DFT results

| formula | space group | case | functional | remark | result |
|---|---|---|---|---|---|
| Ba<sub>2</sub>Pd<sub>3</sub> | Immm, No. 71 | at the lattice parameters of Sr<sub>2</sub>Pd<sub>3</sub> | HSE06 hybrid DFT | - | density of states within about 0.2 eV of the Fermi energy 0.162 states/eV per atom |
| Mn<sub>2</sub>RuV | P4/mmm, No. 123 | - | r2SCAN+SOC | not the ground state; doubtful | density of states within about 0.2 eV of the Fermi energy 1.052 states/eV per atom; maximum local spin moment 2.597 μB; max. abs. orbital moment on a single atom 0.021 μB |